First-principles data

monoclinic Co2Ge3Ni (C2/m, No. 12) / DFT (r2SCAN) (remark: doubtful: it relaxed to a cell whose proportions differ from the given one's by over 8%) / cell volume (12 atoms) 157.0 Å³
Ge2Bi5 (P-3m1) / r2SCAN+rVV10 / cell volume 470.3 Å³ / number of formula units Z 2
rhombohedral BS (R-3m, No. 166) / rev-vdW-DF2 / cell volume (hexagonal axes, Z = 12) 329.3 Å³
MgScHfN3 (Imm2) / DFT (r2SCAN) / cell volume (12 atoms) 134.5 Å³
HgZn6Te7 (R3m) / hybrid DFT (HSE06) / cell volume (hexagonal axes) 1253 Å³ / number of atoms in the cell 42
monoclinic BiLu2Te (C2/m, No. 12) / optPBE-vdW / cell volume 234.0 Å³ / number of formula units Z 2
monoclinic AuCsS3Sn (C2/m, No. 12) / r2SCAN+rVV10 / cell volume 725.0 Å³ / number of formula units Z 4
orthorhombic GeSi2VW2 (Cmmm, No. 65) / SG4 / cell volume 169.7 Å³ / number of atoms in the cell 12
CaZrSiO5 (P-1) / DFT (r2SCAN) / cell volume (16 atoms) 204.3 Å³
monoclinic Al3BN4 (Cm, No. 8) / DFT (r2SCAN) / cell volume 148.5 Å³ / number of formula units Z 2
erlichmanite (OsS2) / PET-MAD (a learned potential that was trained on r2SCAN), at its own relaxed structure and not DFT's / cell volume (Z = 4) 179.5 Å³
WGe (P-6m2) / AM05 / cell volume (2 atoms) 31.23 Å³
NaAuH2S2 (Pm) / DFT-PBEsol / cell volume (Z = 1) 100.3 Å³ / volume per atom 16.72 Å³
zinc-blende AlP (F-43m, No. 216) / SevenNet-l3i5 (machine-learned potential) / cell volume (8 atoms) 166.4 Å³
SmNi2Ge2 (I4/mmm) / DFT (r2SCAN) / cell volume 163.1 Å³ / number of formula units Z 2
PtV (P4/mmm) / optB86b-vdW / cell volume 28.08 Å³ / number of formula units Z 1